Within DFT-r2SCAN, tetragonal Sc2Rh5ZnGe2 in P4/mbm is found to have an average QTAIM charge of Sc of 1.67 e, an average QTAIM charge of Rh of -0.76 e, an average QTAIM charge of Zn of 0.29 e and an average QTAIM charge of Ge of 0.09 e. A H interstitial defect in half-Heusler DyPtSb (in the growth that favours it most) was studied in r²SCAN with HSE06 band edges, where its formation energy at the VBM for charge state +1 equals 1.58 eV and its formation energy at the VBM for charge state -1 equals 2.03 eV. tetragonal UPS in P4/nmm was studied in DFT-r2SCAN, where its bare intraband plasma frequency ħω_p equals 3.95 eV, its lowest principal unscreened plasma frequency equals 0.63 eV, its energy of the lowest-lying plasmon equals 18.27 eV, its absorptance averaged over the solar spectrum in the opaque limit equals 53 %, its T_lum (film thickness 10 nm) equals 56 % and its energy width ΔE of the hyperbolic window equals 0.05 eV. BaSi4O9 in P321 (at 600 K) was studied in DFT-r2SCAN, where its median free path ℓ of the phonons that carry heat equals 7.2 nm, its κ-weighted median phonon speed equals 2.5 km s⁻¹ and its median relaxation time of heat-carrying phonons equals 3.7 ps. Within DFT-r2SCAN, monoclinic Sr3LaScN4 in P21/c is found to have a calculated minimum direct band gap of 1.46 eV. Within r²SCAN+rVV10 and r²SCAN, orthorhombic HgCd2SeS2 in Cmc21 is found to have an electron Fröhlich coupling constant of 0.474, an E_b (electron polaron) of 12 meV, a polaronic electron mass of 0.10 m0, a Fröhlich electron-phonon coupling parameter for holes of 1.33, a polaron binding energy for holes of 33 meV and a hole effective mass including the polaron correction of 1.0 m0. Within DFT-r2SCAN, tetragonal CaPd2Zn2 in I4/mmm is found to have a shear modulus G of 28.0 GPa, a Young's modulus of 76.1 GPa, a Poisson's ratio σ of 0.36, a ρ of 6.89 g/cm³, a K of 86.5 GPa and a universal elastic anisotropy (A_U) of 0.12. monoclinic Ba3SrLi3AgAs4 in Cm was studied in MS1 (remark: doubtful: it includes the strain energy of another functional's geometry), where its enthalpy of mixing ΔH_mix from the Imm2 end members Ba4Li3AgAs4 and Sr4Li3AgAs4 equals 4.873 meV per atom. Within DFT-HSE06, Mo6BGe2 in P-31m is found to have a K_0 of 161 GPa. When the interface of AlP with GaP (zincblende) is measured, the valence band offset is 0.55 eV (GaP's edge is the higher). AlP/GaP on Al0.125Ga0.875P(001) was studied in HSE06+SOC, where its conduction band step from AlP to GaP equals 0.601 eV, its valence band step from GaP to AlP equals -0.603 eV, its calculated band gap of AlP equals 2.21 eV and its calculated band gap of GaP equals 2.21 eV. Within rMGGAC, Co7Pt in Fm-3m (+2% biaxial strain in the (001) plane) (remark: doubtful: the cells may be in different spin or electronic states, so their differences needn't come from the stated change) is found to have a net spin moment of 1.7 μB per atom. trigonal CaZn2P2 in P-3m1 was studied in DFT-r2SCAN, where its average frequency weighted by the Ca partial VDOS equals 177 cm-1, its average frequency weighted by the Zn partial VDOS equals 137 cm-1 and its average frequency weighted by the P partial VDOS equals 269 cm-1.